crystal & symmetry & theory & remark & net magnetic moment [μB per formula unit] \\
\hline
Al2 B2 Mn4 Mo2 Zn5 & Cmmm & r²SCAN & - & 0.00 \\
Cl2 Ge1 Si4 & P-3m1 & r2SCAN+D4 & - & 0.00 \\
rubidium cobalt antimonide RbCo2Sb2 & I4/mmm & r2SCAN+rVV10 & - & 0.00 \\
Ge1 Pt1 Te40 Zn38 & Pm & r2SCAN+rVV10 & - & 0.00 \\
Tm3O3(BO3) & R-3 & GGA-PBE & 4f moments left out & 0.00 \\
thulium nickel boride TmNi4B & P6/mmm & GGA-PBE & 4f moments left out & 0.00 \\
Co-Pt-Ni compound CoPt4Ni8 & C2/m & GGA-PBEsol & another spin order may be lower & 8.38 \\
chromium iron sulfide Cr3FeS4 & I-42m & GGA-PBEsol & doubtful; another spin order may be lower & 7.88 \\
cesium chromium fluoride Cs2CrF4 & Immm & r2SCAN+U & - & 0.00 \\
lanthanum manganese bismuth oxide LaMnBiO6 & P312 & PBEsol+SOC & not the ground state & 3.00 \\
yttrium hafnium molybdenum oxide Y16Hf15MoO56 & R-3m & r²SCAN & the magnetic order is undecided & 2.00 \\
K1 P2 S6 Sb1 & P21 & r²SCAN & - & 0.00 \\